| Compound | Space group | Method | Result | observed |
|---|---|---|---|---|
| niobium chromium copper boride Nb4CrCuB4 | P4/m | PBEsol+DMFT | linear specific heat coefficient γ 6.27 mJ/(mol K²) | - |
| Ba2HfO4 | I4/mmm | r2SCAN, quasi-harmonic to first order, at constant pressure, with the electrons' part, if any | r2SCAN isobaric heat capacity at 300 K 151.9 J/(mol K) | - |
| tin monophosphide (SnP) | P-3m1 | r2SCAN+rVV10 | hull distance 57 meV atom⁻¹; cohesive energy 3.51 eV/atom; total DOS at the Fermi energy 0.20 per eV per atom; Sommerfeld constant without mass enhancement 0.94 mJ/(mol K²); ρ_calc 4.99 g/cm³; E_form (SOC) -0.001 eV/atom | SnP (hexagonal): density = 4.98 g/cm³ (298 K) |
| intermetallic Ti2MoRu | Fm-3m | PBEsol+DMFT | linear specific heat coefficient γ 9.372 mJ/(mol K²) | - |